* SrAsH (P2_1/m): GGA-PBEsol unit cell volume 128.2 Å³, number of formula units Z 2
* VTaO5 (Pm): GGA-PBE unit cell volume (7 atoms) 90.48 Å³